First-principles data

InGa3P2As2 (space group P1) was studied in DFT (PBEsol), where its conventional cell volume equals 180.9 Å³ and its number of formula units Z equals 1.

Within HSE06 hybrid DFT, PbMnF$_{6}$ (space group R-3) is found to have a unit cell volume (hexagonal axes, 24 atoms) of 415.1 Å³ and a volume per atom of 17.30 Å³.

Within DFT (PBE), Ba$_{2}$SnTiO$_{6}$ (space group P4/mmm) is found to have a unit cell volume of 139.1 Å³ and a number of atoms in the cell of 10.

Within DFT (PBE), cubic CsPbF3 (space group Pm-3m) is found to have a cell volume V (Z = 1) of 118.5 Å³ and a volume per atom of 23.70 Å³.

Within DFT (PBE), TiTaGe$_{2}$ (space group Pmm2) is found to have a unit cell volume (Z = 1) of 66.59 Å³.

Within r2SCAN meta-GGA, Ag$_{2}$In$_{2}$SeS$_{3}$ (space group C2) is found to have a unit-cell volume of 406.6 Å³, a number of formula units Z of 2 and a volume per atom of 25.41 Å³.

YScZn$_{2}$ (space group P4/mmm) was studied in HSEsol, where its volume of the unit cell equals 80.83 Å³ and its number of formula units Z equals 1.

MgMoO4 (space group Cmcm) was studied in PBEsol+U, where its volume of the conventional unit cell equals 316.8 Å³ and its number of atoms in the cell equals 24.

InPO$_{2}$ (space group R-3m) was studied in r2SCAN-L, where its unit cell volume (hexagonal axes, 12 atoms) equals 169.4 Å³ and its volume per atom equals 14.12 Å³.

Sc$_{4}$SbTe$_{3}$ (space group Cmmm) was studied in DFT (PBEsol), where its volume of the conventional unit cell equals 392.7 Å³, its number of formula units Z equals 2 and its volume per atom equals 24.54 Å³.

Within PET-OMAD-S (machine-learned potential), Sb$_{2}$Se$_{3}$ (space group R-3c) is found to have a cell volume (hexagonal axes) of 859.5 Å³, a number of atoms in the cell of 30 and a volume per atom of 28.65 Å³.

ZrV$_{2}$O$_{4}$ (space group Imma) was studied in DFT (PBEsol), where its volume of the conventional unit cell equals 280.9 Å³ and its number of formula units Z equals 4.

In6S7 (space group P21/m) was studied in BLYP, where its unit cell volume (26 atoms) equals 684.8 Å³.

Within r2SCAN+U, Sc$_{2}$GaTiO$_{6}$ (space group R-3) is found to have a conventional cell volume (hexagonal axes, 60 atoms) of 765.0 Å³.

AgCuS (space group Ima2) was studied in rev-vdW-DF2, where its volume of the unit cell (Z = 8) equals 460.3 Å³.

TiNi$_{2}$SiGe (space group Fmm2) was studied in r2SCAN meta-GGA, where its cell volume V equals 266.0 Å³, its number of atoms in the cell equals 20 and its volume per atom equals 13.30 Å³.

Within r2SCAN meta-GGA, HfCuAuIn (space group F-43m) is found to have a volume of the unit cell (Z = 4) of 283.2 Å³.

Ca$_{8}$Ti$_{15}$SiO$_{40}$ (space group Cm) was studied in r2SCANh, where its unit cell volume equals 1617 Å³ and its number of atoms in the cell equals 128.

SrPbTi$_{2}$O$_{6}$ (space group Fm-3m) was studied in DFT (PBEsol), where its cell volume equals 478.9 Å³, its number of atoms in the cell equals 40 and its volume per atom equals 11.97 Å³.

Within HSE06 hybrid DFT, SnSiO$_{4}$ (space group P4$_{1}$22) is found to have a volume of the conventional unit cell of 526.1 Å³ and a number of formula units Z of 4.

Within r2SCAN meta-GGA, Ru$_{3}$PtCu$_{2}$Al$_{2}$ (space group Fmmm) is found to have a cell volume V of 419.2 Å³, a number of formula units Z of 4 and a volume per atom of 13.10 Å³.

Ga6PN3Sb2 (space group Cm) was studied in HSE06 hybrid DFT, where its conventional cell volume equals 456.5 Å³ and its number of formula units Z equals 2.

δ-WN (space group P-6m2) was studied in DFT (PBE), where its volume of the conventional unit cell (2 atoms) equals 20.85 Å³.

Within DFT (PBEsol), CoGe (space group R-3m) is found to have a volume of the unit cell (hexagonal axes) of 73.98 Å³, a number of formula units Z of 3 and a volume per atom of 12.33 Å³.

Within r2SCAN meta-GGA, ScAgZn$_{11}$ (space group C2/m) is found to have a unit-cell volume of 391.8 Å³ and a number of formula units Z of 2.

Within DFT (PBEsol), Hf3N (space group P6322) is found to have a unit cell volume (8 atoms) of 135.4 Å³.

MgGa$_{2}$ (space group I4/mmm) was studied in DFT (PBEsol), where its unit cell volume equals 109.3 Å³, its number of atoms in the cell equals 6 and its volume per atom equals 18.21 Å³.

MgBePb2P4 (space group I-4) was studied in MS1, where its unit cell volume equals 377.7 Å³ and its number of atoms in the cell equals 16.

Within r2SCAN meta-GGA, Cs$_{2}$Ti$_{2}$O$_{5}$ (space group C2/m) is found to have a unit cell volume of 323.3 Å³ and a number of atoms in the cell of 18.

NaBa$_{4}$Am$_{3}$O$_{12}$ (space group Im-3m) was studied in r2SCAN meta-GGA, where its volume of the unit cell equals 648.8 Å³ and its number of formula units Z equals 2.

TlAlSe$_{2}$ (space group I4/mcm) was studied in DFT (PBEsol), where its unit-cell volume (Z = 4) equals 404.1 Å³.

Hf$_{3}$N$_{4}$ (space group C2/m) was studied in r2SCAN meta-GGA, where its unit cell volume equals 183.5 Å³, its number of atoms in the cell equals 14 and its volume per atom equals 13.11 Å³.